We ran r2SCAN+rVV10 on Na2LiCdBr5 in Cmc2_1, no. 36 and found that its unit cell volume (36 atoms) is 948.2 Å³. When rutile PtO2 in P42/mnm is calculated with MACE-MPA-0 (machine-learned potential), the unit cell volume (Z = 2) is 67.73 Å³. When Ba2InSb2F in P2_12_12_1, no. 19 is calculated with r2SCAN+rVV10, the unit cell volume is 762.7 Å³ and the number of atoms in the cell is 24. We ran PBE on Cu2MgZrSe4 in I-42m, no. 121 and found that its unit cell volume is 392.8 Å³ and its number of atoms in the cell is 16. We ran r2SCAN on Gd2Zn17 in P6_3/mmc, no. 194 and found that its unit cell volume is 591.3 Å³ and its number of formula units Z is 2. When Cd2HgS3 in I4/mmm, no. 139 is calculated with PBEsol, the unit cell volume is 240.0 Å³, the number of atoms in the cell is 12 and the volume per atom is 20.00 Å³. When KNaFeO3 in Cmcm, no. 63 is calculated with r2SCAN+U, the unit cell volume (Z = 4) is 334.6 Å³. When AgZn2GaTe4 in Pmn2_1, no. 31 is calculated with r2SCAN+rVV10, the unit cell volume (Z = 2) is 465.8 Å³. We ran MACE-MPA-0 (machine-learned potential) on LaLuAl2O6 in R32, no. 155 and found that its unit cell volume (hexagonal axes) is 319.1 Å³ and its number of formula units Z is 3. When TiPbSe in P4/nmm is calculated with BEEF-vdW, the unit cell volume is 137.6 Å³, the number of atoms in the cell is 6 and the volume per atom is 22.93 Å³. We ran MACE-MPA-0 (machine-learned potential) on Ca2CoNiO2 in I-42m and found that its unit cell volume is 384.0 Å³ and its number of formula units Z is 4. When Na4PtO4 in C2/m, no. 12 is calculated with r2SCAN, the unit cell volume (Z = 2) is 234.0 Å³. When Ti2CuAl5 in Cmmm, no. 65 is calculated with rev-vdW-DF2, the unit cell volume is 241.8 Å³, the number of formula units Z is 2 and the volume per atom is 15.11 Å³. We ran r2SCAN+rVV10 on MgPuO2(OH)4·2H2O in P-1, no. 2 and found that its unit cell volume is 157.7 Å³ and its number of atoms in the cell is 18. We ran HSE12s on NaErSe2 in R-3m, no. 166 and found that its unit cell volume (hexagonal axes, Z = 3) is 304.9 Å³. When Ac2Ni2Br in R-3m is calculated with r2SCAN+rVV10, the unit cell volume (hexagonal axes) is 396.1 Å³ and the number of formula units Z is 3.